Computed values

tetragonal LaOF, 300 K
functional: DFT-r2SCAN
percentage ratio of third-order to harmonic forces under classical thermal sampling: 14
percentage contribution of four-phonon processes to the scattering of heat-carrying phonons: 7
percentage contribution of tunneling to thermal conductivity: 3

orthorhombic MgNiIr in Imma, #74
functional: DFT-r2SCAN
L*: 86
CIE a*: 0.00
b* value: 4
CIELAB chroma C*: 4

tetragonal Ni15AlSi4 in P4/mmm, #123
functional: DFT-r2SCAN
volume per atom: 10.5 A^3/atom

monoclinic CeClF3 in C2/m, #12
functional: r²SCAN shifted to the HSE06 gap
long-wavelength refractive index: 1.93
ion-clamped dielectric constant: 3.73
index of refraction at 589 nm: 2.12
long-wavelength birefringence: 0.340
birefringence value (Δn) at λ = 589 nm: 0.558
direct absorption onset at α = 1 μm⁻¹: 2.57 eV